[r²SCAN] orthorhombic SrCd4 (space group Imma, #74): fraction of incident solar radiation absorbed by a flat surface = 20 %, plasmonic figure of merit −ε′/ε″ at 350 nm = 1.40, reflectivity at 350 nm = 65 %, luminous transmittance in daylight (10 nm film) = 31 %, variation of reflectance R with polarisation at 350 nm = 22 points
[r²SCAN+rVV10] tetragonal Mo2Si3 (space group I4/mmm, #139): fraction of incident solar radiation absorbed by a flat surface = 44 %, plasmonic figure of merit −ε′/ε″ at 1550 nm = 0.66, reflectivity at 1550 nm = 79 %, variation of reflectance R with polarisation at 1550 nm = 7 points